Li16Ta2ON8 [R-3], (0001) surface plane, outermost layer 3 Li, subsurface 3 N by r2SCAN meta-GGA => bulk CBM minus lowest unoccupied surface-state energy 1.28 eV, mean tensile surface stress (τ_11 + τ_22)/2 1.3 N/m
CdAl4As4S [R3m], (11-20) surface plane, outermost layer CdAl4As4S, subsurface CdAl4As4S by r2SCAN meta-GGA => bulk CBM minus lowest unoccupied surface-state energy 0.46 eV, mean tensile surface stress (τ_11 + τ_22)/2 0.5 N/m
MgO, (210) surface plane, outermost layer MgO, subsurface MgO by r2SCAN meta-GGA => bulk CBM minus lowest unoccupied surface-state energy 1.70 eV, mean tensile surface stress (τ_11 + τ_22)/2 1.5 N/m
CuAu-I GaAlAs2, (112) surface plane, outermost layer GaAlAs2, subsurface GaAlAs2 by r2SCAN meta-GGA => bulk CBM minus lowest unoccupied surface-state energy 0.18 eV, mean tensile surface stress (τ_11 + τ_22)/2 0.6 N/m
K2SrNb6Cl18 [R-3], (01-12) surface plane, outermost layer K, subsurface 2 Cl by r2SCAN meta-GGA => bulk CBM minus lowest unoccupied surface-state energy 0.11 eV, mean tensile surface stress (τ_11 + τ_22)/2 0.0 N/m
SnRuTe [P21/c], (10-1) surface, ending in Sn over Te by r2SCAN meta-GGA => bulk CBM minus lowest unoccupied surface-state energy 0.16 eV, mean tensile surface stress (τ_11 + τ_22)/2 0.8 N/m